| Formula | Theory | Unit-cell volume (Z = 1) [Å³] |
|---|---|---|
| B2 AuY | DFT (PBEsol) | 44.64 |